Calculated properties

formula  space group  theory  unit cell volume [Å³]  number of atoms in the cell
Ag2Na2SnTe4  #12  r2SCAN  1117  36